Computed values

| formula | space group | method | unit cell volume (18 atoms) [Å³] |
|---|---|---|---|
| CaBe<sub>2</sub>SiO<sub>5</sub> | #159 | r2SCAN | 167.4 |